DFT results

GdOs2Al2B (gadolinium osmium aluminum boride) (No. 123)
functional: r2SCAN meta-GGA
heat of formation: -0.56 eV/atom

BaAu3Al intermetallic (No. 71)
functional: r2SCAN meta-GGA
R(450 nm): 46 %
R(550 nm): 56 %
R(633 nm): 58 %
R(650 nm): 59 %